Computed values

AgAlY (space group Imm2, orthorhombic) by DFT-PBEsol => ΘD (elastic) 326.0 K
gallium arsenide (space group P63/mmc, hexagonal) by PET-OMAD-S (machine-learned potential) => ΘD (elastic) 170.8 K [lab value: GaAs (cubic, F-43m): Debye temperature = 344 K]
marcasite iron ditelluride, under 3 GPa pressure by DFT (r2SCAN) => ΘD (elastic) 384.5 K
CoPb2 (space group I4/mcm, tetragonal) by DFT-PBEsol => ΘD (elastic) 205.7 K
AgIn2LiSe4 (space group I-4, tetragonal) by HISS => ΘD (elastic) 198.2 K
K2Pb2S3 (space group C2/m, monoclinic) by LC-ωPBE => ΘD (elastic) 155.3 K
TiNi5 (space group P63/mmc) by PET-OMat-S (machine-learned potential) => ΘD (elastic) 434.2 K
NiPdW (space group Cmcm, orthorhombic) by DFT-PBEsol => ΘD (elastic) 378.0 K
Ge3O8Zr (space group P2, monoclinic) by hybrid DFT (HSE06) => ΘD (elastic) 598.3 K
Au2CuTa4 (space group Cmmm, orthorhombic) by hybrid DFT (HSE06) => ΘD (elastic) 321.4 K
GaMnNiRh (space group Pmmm, orthorhombic) by DFT-PBEsol => ΘD (elastic) 411.2 K
BeS3TeZn3 (space group P3m1, trigonal) by DFT-PBEsol => ΘD (elastic) 327.9 K